Computed values

Calculations on Rb2BiInTe4 (I-42m, No. 121) with r²SCAN+rVV10 yield a quadrupole coupling size (Bi) of 4.73 MHz, a highest NQR line (Bi) of 0.789 MHz, a field gradient Vzz (In) of -2.31 ×10²¹ V/m², a field gradient's asymmetry (In) of 0.00, a quadrupole coupling size (In) of 43.2 MHz and a highest NQR line (In) of 7.20 MHz.
Calculations on Cd2SeS (P-4m2, No. 115) with r²SCAN + SOC yield a valence split off energy of 0.21 eV, a valence spin splitting of 0.00 meV and a conduction spin splitting of 0.00 meV.
With r²SCAN, we obtain for ScZr9O20 (P1) a net magnetic moment of 0.0 μB/atom.
With BEEF-vdW, we obtain for Ba replacing K (BaK) in FrKCl2 (R-3m, No. 166) (1 in 7) (remark: doubtful: it includes the strain energy of another functional's geometry) a substitution energy of 0.5 eV.
With r²SCAN, we obtain for Sc6FeSb2(11-20) surface (P-62m, No. 189) (top layer Sc, then 2 Sc) a work function of 3.1 eV.
With HSE06, we obtain for CsLiNd2S4 (Cmcm, No. 63) (remark: 4f levels left out) a calculated band gap of 2.7 eV.
Calculations on Bi6MgO4(PO4)4 (P-1) with r²SCAN yield a distance to the next valence band of 0.05 eV.
Calculations on Fr2KMo3F12 (R-3m, No. 166) with r²SCAN+U shifted to the HSE06 gap yield a refractive index at long wavelengths of 1.57, an electronic permittivity of 2.46, a refractive index at 589 nm of 1.59, a birefringence at long wavelengths of 0.032, a birefringence at 589 nm of 0.034 and a Abbe number of 50.
Calculations on CoNiGa2 (P4/mmm) with r²SCAN yield a states at the Fermi level per eV per atom of its element (Co 3d) of 0.49, a states at the Fermi level per eV per atom of its element (Ni 3d) of 0.43, a states at the Fermi level per eV per atom of its element (Ga 4s) of 0.027 and a states at the Fermi level per eV per atom of its element (Ga 4p) of 0.17.
With r²SCAN+U, we obtain for neodymium orthoferrite perovskite (at 600 K) a lattice thermal conductivity (a) of 2.7 W/(m K), a lattice thermal conductivity (b) of 3.4 W/(m K) and a lattice thermal conductivity (c) of 3.4 W/(m K).
Calculations on TlPuV2O8 (C2/m, No. 12) with HSE06 yield a calculated least direct gap of 2.61 eV.
With r²SCAN, we obtain for Ti4BBi2 (I4/m, No. 87) a nearest neighbours (B–B) of 1.82 Å, a nearest neighbours (Ti–B) of 2.31 Å and a nearest neighbours (Ti–Bi) of 2.84 Å.
With HSE06, we obtain for 6H-Ba3InIr2O9 a sizes of the largest moments within atomic spheres (Ir) of 0.19 μB.
With r²SCAN+rVV10, we obtain for Cs2Sc2NpS6 (C2/m, No. 12) an energy above hull of 0.0 meV/atom, a cohesive energy of 5.03 eV/atom, a density of 4.15 g/cm³ and a formation energy with spin-orbit coupling of -1.999 eV/atom.
With r²SCAN + SOC, we obtain for MgGeSe2 (P-3m1) a valence spin splitting of 0.00 meV, a valence spin splitting coefficient α of 0.00 eV Å, a conduction spin splitting of 0.00 meV and a conduction spin splitting coefficient α of 0.00 eV Å.
Calculations on CSi11 (Pmm2, No. 25) with PET-OMAD-S (machine-learned potential) yield a formation energy of 0.1 eV/atom.
With r²SCAN, we obtain for LaAlO3 (Imma) an energy above hull of 0.0 meV/atom, a cohesive energy of 6.83 eV/atom and a density of 6.51 g/cm³. As measured, LaAlO3 (perovskite, R-3c) has a density of 6.532 g/cm³ (from unit-cell volume).
With r²SCAN+U, we obtain for ilmenite nickel titanate (R-3, No. 148) a mean Bader charge (Ni) of 1.37 e, a mean Bader charge (Ti) of 2.35 e and a mean Bader charge (O) of -1.24 e.
With r²SCAN, we obtain for BaIn5 (Cmmm) a width of hyperbolic range of 0.00 eV and a mean interband ε2 from 800 to 2500 nm of 62.
With r²SCAN, we obtain for Cs4Sr3F10 (I4/mmm, No. 139) an energy above hull of 18 meV/atom, a cohesive energy of 4.57 eV/atom and a density of 4.26 g/cm³.
Calculations on Rb2BiCu3F12 (R-3m) with r²SCAN yield a sizes of spin moments (with spin-orbit coupling, Cu) of 0.96 μB and a net spin moment (with spin-orbit coupling) of 3.99 μB per formula unit.
Calculations on Sc2CrZnC (P4/mmm, No. 123) with r²SCAN + SOC yield an orbital moments (spins along c, Zn) of -0.002 μB and an orbital moments (spins along a, Zn) of -0.001 μB.
Calculations on BiScS2 (P1, No. 1) with r²SCAN+rVV10 yield a bulk modulus of 46 GPa.
With r²SCAN+rVV10, we obtain for a statistically disordered mixed crystal of Rh0.375Cd0.625Se (P6_3mc, No. 186) (remark: The cell didn't keep the structure that is given, since its atoms moved up to 0.9 Å from their sites, so its values are those of a distorted form) a formation energy of -0.4 eV/atom.
Calculations on TiMn2Pd8 (C2/m) with r²SCAN yield an electrons per atom (filled shells, Ti 3d) of 2.6, a band centre from the Fermi level (filled shells, Ti 3d) of -2.60 eV, an electrons per atom (filled shells, Mn 3d) of 5.4, a band centre from the Fermi level (filled shells, Mn 3d) of -3.24 eV, an electrons per atom (filled shells, Pd 4d) of 9.4 and a band centre from the Fermi level (filled shells, Pd 4d) of -2.99 eV.
With r²SCAN+rVV10, we obtain for C2H5NaO6P2Zn (P21/c) an electrons per atom (filled shells, Zn 3d) of 9.9, a band centre from the valence band top (filled shells, Zn 3d) of -3.82 eV, an electrons per atom (filled shells, H 1s) of 0.6, a band centre from the valence band top (filled shells, H 1s) of -4.75 eV, an electrons per atom (filled shells, C 2p) of 3.4 and a band centre from the valence band top (filled shells, C 2p) of -3.77 eV.
With r²SCAN+rVV10, we obtain for Ba3GaBi (C2/m) an elastic constant (C11) of 40.7 GPa, an elastic constant (C12) of 13.6 GPa, an elastic constant (C13) of 14.3 GPa, an elastic constant (C22) of 37.7 GPa, an elastic constant (C23) of 14.2 GPa and an elastic constant (C33) of 32.5 GPa.
With r²SCAN+D3(BJ), we obtain for a sheet of orthorhombic SiAs2 (Pbam) (3 layers) a surface ionization energy of 5.2 eV.
With r²SCAN+rVV10, we obtain for amorphous Zr56Hf37La7 oxynitride with 35% N (remark: a learned potential made the glass; this method failed its lab check; its conductivities tend to be low) a Allen-Feldman thermal conductivity (100 K) of 0.422 W/(m K), a Allen-Feldman thermal conductivity (150 K) of 0.582 W/(m K), a Allen-Feldman thermal conductivity (200 K) of 0.700 W/(m K), a Allen-Feldman thermal conductivity (250 K) of 0.785 W/(m K), a Allen-Feldman thermal conductivity (400 K) of 0.920 W/(m K) and a Allen-Feldman thermal conductivity (500 K) of 0.961 W/(m K).
With r²SCAN, we obtain for YIr2PdB (P4/mmm, No. 123) an absorption of a small sphere in water (400 to 700 nm) of 11 μm²/μm³ and an absorption of a small sphere in water (700 to 1350 nm) of 4.2 μm²/μm³.
Calculations on TiSb2Rh9 (P-3m1, No. 164) (on the lattice of TiV2Rh9) with r²SCAN yield a lowest optical phonon at the zone centre (negative if imaginary) of 96.01 cm⁻¹.
Calculations on interstitial H (H_i) in anatase titanium dioxide with r²SCAN with HSE06 band edges yield a transition level below conduction band (+1/0) of 0.00 eV.